orthorhombic Cs2TiOF4 (Cmcm) by DFT (r2SCAN) -> field gradient Vzz (Ti) 1.60 ×10²¹ V/m², field gradient's asymmetry (Ti) 0.33, quadrupole coupling size (Ti) 9.56 MHz, highest NQR line (Ti) 2.03 MHz, field gradient Vzz (O) -0.90 ×10²¹ V/m², field gradient's asymmetry (O) 0.43
cubic Fr2LiPuI6 (Fm-3m) by r²SCAN+U -> field gradient Vzz (I) 16.4 ×10²¹ V/m², field gradient's asymmetry (I) 0.05, quadrupole coupling size (I) 272 MHz, highest NQR line (I) 81.7 MHz